DFT results

BaLaBiNiO6 in P1, at 300 K / r2SCAN+U / lattice thermal conductivity 3.1 W/(m K) / isotopically pure lattice thermal conductivity 3.1 W/(m K) / lattice thermal conductivity in 100 nm grains 2.1 W/(m K) / lattice thermal diffusivity 1.2 mm²/s / isochoric heat capacity 2.52 MJ/(m³ K) / heat capacity weighted anharmonic linewidth percent of frequency 3.9